Computed values

formula, space group, case, method, remark, result, experimental value
LaAg8Mn7F48, "P1, no. 1", -, r2SCAN+U, the magnetic order is undecided, total magnetic moment per atom 0.19 μB/atom, -
Ac2MgN2I2, "I4/mmm, no. 139", -, r2SCAN+rVV10, -, electron effective mass in the ab plane 0.66 m_e; electron effective mass along c 0.37 m_e, -
LiCmTiO4, P4/nmm, -, r2SCAN meta-GGA, -, electron effective mass in the ab plane 0.61 m_e, -
Br3F5, Cm, -, r2SCAN+rVV10, -, bulk elastic modulus 19 GPa, -
Na2CoCl4, "Pnma, no. 62", -, r2SCAN+U, -, computed smallest direct gap 3.68 eV, -
Sr2Rh5B4, "Fmmm, no. 69", "(111) surface, a half layer of Rh termination above Sr", r2SCAN meta-GGA, -, electron work function 2.92 eV, -
La8Mg2Ag, "C2/m, no. 12", -, r2SCAN meta-GGA, -, density of electronic states at εF 1.14 per eV per atom, -
Ti2CrNiRh2Al2, "P-4m2, no. 115", -, r2SCAN meta-GGA, -, 11 component of the elastic stiffness tensor in Voigt notation 309 GPa; 12 component of the elastic stiffness tensor in Voigt notation 73.6 GPa; 13 component of the elastic stiffness tensor in Voigt notation 143 GPa; 33 component of the elastic stiffness tensor in Voigt notation 224 GPa; 44 component of the elastic stiffness tensor in Voigt notation 119 GPa; 66 component of the elastic stiffness tensor in Voigt notation 47.5 GPa, -
Y2SiO4Se, "Pbcm, no. 57", -, r2SCAN meta-GGA, -, mean Bader basin volume V_Bader of Y 12.9 Å^3; mean Bader basin volume V_Bader of Si 2.7 Å^3; mean Bader basin volume V_Bader of O 13.4 Å^3; mean Bader basin volume V_Bader of Se 30.6 Å^3, -
ScRhPtAu, "Pmmm, no. 47", -, r2SCAN meta-GGA, -, shortest Pt–Au bond length 2.80 Å; shortest Sc–Rh bond length 2.80 Å, -
AuBiS, "P1, no. 1", -, TM, doubtful: it includes the strain energy of another functional's geometry, E_form 0.09 eV/atom, -
SrScPO, "Pmc21, no. 26", -, r2SCAN meta-GGA, -, absolute value of the nuclear quadrupole coupling constant of oxygen 0.510 MHz; maximum oxygen nuclear quadrupole resonance (NQR) frequency 0.144 MHz, -
Al2PbZrO6, "R3, no. 146", -, r2SCAN meta-GGA, -, E_form -2.91 eV/atom, -
SrZnBe2F8, "C2/m, no. 12", -, r2SCAN meta-GGA, -, E_form -3.45 eV/atom, -
trigonal Se, "P3121, no. 152", under biaxial strain of -2% in the (10-10) plane, PET-OMat-S+D3(BJ) (machine-learned potential), -, direction-averaged lattice contribution to the thermal conductivity at 300 K 2.799 W/mK; κL perpendicular to c at 300 K 1.916 W/mK; phonon thermal conductivity along the c-axis at 300 K 4.565 W/mK; average lattice thermal conductivity of the isotopically pure crystal at 300 K 2.847 W/mK, "unstrained Se (P3121): thermal conductivity 2 W/(m K) (298 K); unstrained Se (gray (trigonal), P3121): thermal conductivity 4.52 W/(m K) (along c, 298 K); unstrained Se (gray, P3121): thermal conductivity 1.31 W/(m K) (in the basal plane, 300 K)"
Ca3MgPBiI2, Pm, -, PET-MAD-S 1.6+D3(BJ) (machine-learned potential), -, lowest q = 0 optical phonon frequency ν_opt (minus sign if imaginary) 51.69 cm^-1, -
alpha-MgCl2, -, -, GW (G0W0 from r2SCAN), -, computed energy band gap 8.55 eV, band gap 9.2 eV
KAt, "Fm-3m, no. 225", -, DFT (PBEsol), -, volume 46.5 A^3/atom, -
LiSr2Al(CN2)4, "C2/c, no. 15", -, r2SCAN meta-GGA, -, optical permittivity ε_opt 3.06; ionic dielectric constant ε_ion 8.28; refr. index 1.75; birefringence 0.448; sub-bandgap reflectance 0.074; αe 22.0 Å³ per formula unit, -
BeCdSi2P4, "I-4, no. 82", V_Be, HSE06 hybrid DFT, further charges may be stable, (+2/+1) level relative to the valence band maximum 0.43 eV; (+2/+1) level's depth below the conduction band minimum 1.63 eV, -
BaPd3Sn2, P6mm, -, r2SCAN meta-GGA, -, density of states at the Fermi level with spin-orbit coupling 0.41 per eV per atom, -
WGa12Al6, "R-3, no. 148", -, r2SCAN meta-GGA, -, density of electronic states at εF 0.33 per eV per atom, -
TiNiSi-type MnCoGe, -, (101) surface, r2SCAN meta-GGA, -, surface energy 1.44 J/m², -
ScIn2Hf4N7, C2/m, "Ge substituting for In, 1 in 4", vdW-DF2, doubtful: it includes the strain energy of another functional's geometry, ΔE_sub -0.50 eV, -